CuV5 (No. 65) was studied in DFT (r2SCAN), where its unit cell volume equals 155.6 Å³ and its number of formula units Z equals 2. ordered In0.5Al0.5Se (No. 9) was studied in PET-OMAD-S (machine-learned potential), where its conventional cell volume equals 411.0 Å³, its number of atoms in the cell equals 16 and its volume per atom equals 25.69 Å³. SnPbGeTe4 (No. 160) was studied in rev-vdW-DF2, where its conventional cell volume (hexagonal axes) equals 654.6 Å³ and its number of atoms in the cell equals 21. Fe4YB4 (No. 86) was studied in DFT (r2SCAN), where its volume of the unit cell (Z = 2) equals 189.2 Å³. Within DFT (PBEsol), B2 cobalt aluminide is found to have a cell volume of 22.49 Å³ and a number of formula units Z of 1. ZnHg2Te3 (No. 9) was studied in DFT (r2SCAN), where its cell volume V equals 790.6 Å³ and its number of atoms in the cell equals 24. Within DFT (r2SCAN), SnCdSbAs (No. 9) is found to have a volume of the unit cell (Z = 4) of 504.5 Å³ and a volume per atom of 31.53 Å³. Within MACE-MPA-0 (machine-learned potential), NiV2 (Fm-3m) is found to have a unit cell volume (Z = 4) of 175.2 Å³. antiperovskite InSc3N (No. 221) was studied in DFT (PBEsol), where its cell volume (Z = 1) equals 86.10 Å³. Within r²SCAN+rVV10, LaBaTe2 (No. 166) is found to have a unit cell volume (hexagonal axes, 12 atoms) of 452.2 Å³. Mo12In3RbTe5S7 (No. 6) was studied in r²SCAN+rVV10, where its volume of the conventional unit cell (Z = 1) equals 646.8 Å³ and its volume per atom equals 23.10 Å³. Within DFT (PBEsol), AuPt2 (No. 71) is found to have a conventional cell volume (6 atoms) of 93.93 Å³. Within PET-MAD-S 1.6 (machine-learned potential), VTa2TiC2 (No. 6) is found to have a cell volume V of 77.19 Å³ and a number of atoms in the cell of 6. Within DFT (PBE), GaIn7P4As4 (No. 25) is found to have a unit-cell volume of 436.0 Å³, a number of formula units Z of 1 and a volume per atom of 27.25 Å³. Within DFT (PBEsol), ordered CdPtSi0.25Ge0.75 (No. 6) is found to have a unit cell volume of 207.0 Å³ and a number of atoms in the cell of 12. Within DFT (r2SCAN), ZnMg2N2 (No. 139) is found to have a conventional cell volume (10 atoms) of 118.7 Å³.